Formula & Space group & Functional & Result \\
\hline
monoclinic InAlO3 & C2/m & DFT (r2SCAN) & total spin moment 0.00 μB per formula unit \\
tetragonal PdTl2 & I4/mcm & DFT (PBEsol) & net moment 0.00 μB/formula unit \\
Ca3Fe2TiO8 & P21 & r²SCAN+U & total moment μ_tot 0.00 μB per formula unit \\
NiPd5 & P-62m & WC & total magnetic moment 2.53 μB/formula unit \\